Computed values

| Compound | Symmetry | Method | Result |
|---|---|---|---|
| IrZr₃C | Cmcm | r2SCAN | density 9.10 g/cm³; cohesive energy 7.20 eV/atom; states at Fermi level 0.77 per eV per atom |
| colquiriite-type CoCaLiF₆ | - | r2SCAN | density 3.48 g/cm³; energy above competing phases 90 meV/atom; cohesive energy 4.53 eV/atom |
| Pd₄Na₃P | P4/mmm | r2SCAN | density 4.74 g/cm³; cohesive energy 3.09 eV/atom; states at Fermi level 0.239 per eV per atom |
| NbBaS₃ | P6₃/mmc | r2SCAN | density 4.57 g/cm³; cohesive energy 5.21 eV/atom; states at Fermi level 0.26 per eV per atom |
| Ir₄KGe₂ | Cmmm | r2SCAN | density 13.11 g/cm³; cohesive energy 5.42 eV/atom; states at Fermi level 0.81 per eV per atom |
| Zn₂K₃GeAs₃ | P3m1 | r2SCAN | density 3.75 g/cm³; cohesive energy 2.51 eV/atom; states at Fermi level 0.015 per eV per atom |
| KPd2O3 | R-3m | r2SCAN | density 5.00 g/cm³; energy above competing phases -48 meV/atom; cohesive energy 3.85 eV/atom |
| Co₃HfB₂ | R3̄m | r2SCAN | density 10.52 g/cm³; cohesive energy 5.99 eV/atom; states at Fermi level 0.314 per eV per atom |